BaCa₂YPt in P4/mmm, no. 123 by r2SCAN => nearest neighbours (Y–Pt) 2.74 Å, nearest neighbours (Ca–Pt) 2.91 Å, nearest neighbours (Ba–Ca) 4.00 Å
Ba₂Rh₃IrGe₄ in P4̄m2, no. 115, (101) surface plane, top layer 2 Ge, then 2 Rh and, on the other side, top layer 2 Ge, then RhIr by r2SCAN => mean surface energy 1.30 J/m², mean tensile surface stress averaged over directions 0.6 N/m
BaLaGa in P4/nmm by r2SCAN+rVV10 => net moment 0.00 μB per atom
PbY₂CdO₆ in R3, no. 146 by r2SCAN => energy above hull 38 meV/atom, cohesive energy 5.38 eV/atom, density 6.86 g/cm³, formation energy with spin-orbit coupling -2.438 eV/atom
Bi₂₃TcTe₂₄Se₂₄ in Cm, no. 8 by r2SCAN => bulk modulus 18 GPa
Y2NiSi3 in P6/mmm by r2SCAN => shear modulus 80.8 GPa, Young's modulus 195 GPa, Poisson ratio 0.21, density 4.81 g/cm³, hydrostatic bulk modulus 108 GPa, universal anisotropy index 0.21
CsLaP4O12 in P21 by r2SCAN => cohesive energy 5.57 eV per atom
Na2SrIrO4 in I-4m2 by r2SCAN => energy above hull 45 meV/atom, cohesive energy 4.58 eV/atom, density 5.74 g/cm³, formation energy with spin-orbit coupling -1.777 eV/atom